First-principles data

According to HSE06, Zn2TiO4 (Imma) has an optical permittivity ε$_{opt}$ of 4.42, a refraction index of 2.10, an optical anisotropy Δn of 0.162, a sub-bandgap reflectance of 0.126 and an electronic polarizability volume of 9.60 Å³ per formula unit. When Zn2TiO4 (Fd-3m) is measured, the refractive index is 2.17 (at 589 nm).

At the r2SCAN level, ZrNiCuIn (F$\bar{4}$3m) shows a density of states at the Fermi level of 0.38 per eV per atom.

According to r2SCAN+rVV10, CrSb$_2$S$_4$Br (C2/m) has a volume of 22.8 Å3/atom.

According to r2SCAN+U, CuMg$_{14}$MnO$_{16}$ (Pmmm) has a V$_{zz}$ at the Cu nucleus of -5.73 ×10²¹ V/m², a copper electric field gradient (EFG) asymmetry parameter of 0.14, a Cu NQCC (absolute value) of 30.5 MHz, a frequency of the uppermost Cu NQR line of 15.3 MHz, a V$_{zz}$ at the Mn nucleus of 0.98 ×10²¹ V/m² and a manganese electric field gradient (EFG) asymmetry parameter of 0.75.

According to r2SCAN, Hf$_2$Ni$_6$Pt (C2/m) has a hafnium electric field gradient (EFG) asymmetry parameter of 0.87.

At the r2SCAN+rVV10 level, AuRhTe$_2$ (R$\bar{3}$m) shows a worst-axis resistivity scaling figure of merit ρ$_0$ × λ of 104 ×10⁻¹⁶ Ω m².

At the r2SCAN level, ScMoB$_4$ (Immm) shows a density ρ of 5.59 g/cm^3, a ΔE vs. competing phases of 35 meV/atom, a cohesive energy per atom of 6.48 eV per atom and a density of states at the Fermi energy of 0.31 per eV per atom.

According to r2SCAN+rVV10 with HSE06 band edges, ordered AlSb$_{0.25}$As$_{0.75}$ (P$\bar{4}$3m) has a p-type limit of E$_F$ − E$_V$ of -0.36 eV and an n-type Fermi-level limit below the conduction band edge of -0.92 eV.

At the r2SCAN level, Bi$_2$CuIrO$_8$ (Cmmm) (at 600 K) shows a 3rd-order/2nd-order force ratio in percent for thermal displacements with classical statistics of 22, a four-phonon scattering as a percentage of all scattering of heat-carrying phonons of 21 and an off-diagonal contribution to lattice thermal conductivity in percent of 14.

According to r2SCAN + SOC, Ru2SbAs3 (Pm) (remark: The undoped crystal's own electrons and holes change the coefficient by 10 μV/K or more up to 10¹⁹ per cm³ at 600 K and up to 10²⁰ at 900 K, and the second set's often at heavier doping and lower temperature too. Those values hang on the gap, and on giving electrons and holes the same relaxation time. r2SCAN usually makes a gap too narrow. HSE06 gives these bands a gap of 0.64 eV) has a Seebeck coefficient α without doping (third most conductive axis, T = 300 K) of 306 μV K⁻¹, a Seebeck coefficient α without doping (third most conductive axis, T = 600 K) of 172 μV K⁻¹ and a Seebeck coefficient α without doping (third most conductive axis, T = 900 K) of 119 μV K⁻¹.

According to r2SCAN, AgScSe$_2$ (P$\bar{3}$m1) has a percentage lattice strain Δa/a at 1% volume dilatation of 0.32 and a % change in c per 1% change in cell volume of 0.36.

According to rev-vdW-DF2, PdGeTe$_4$ (P2/m) has a magnetic moment of 0.00 μB per atom.

At the LDA level, the (010) facet of ordered Cd$_{0.5}$Zn$_{0.5}$O (Pna2$_1$) (3.4 Å film) shows a surface EA of 4.77 eV.

At the r2SCAN+U+rVV10 level, Mn$_2$GeI$_6$ (P$\bar{3}$1m) shows a formation energy per atom of -0.67 eV per atom.

At the r2SCAN level, the interface between HfRh$_3$ and InP (001) shows an interfacial energy σ of -0.29 J m⁻².

According to HSE06, GaNb$_4$Te$_4$Se$_4$ (F$\bar{4}$3m) has a calculated E$_{gap}$ of 0.79 eV.